First-principles data

KRbCl4F2 in P4/mmm | DFT-HSE06 | unit-cell volume 213.3 Å³ | number of atoms in the cell 8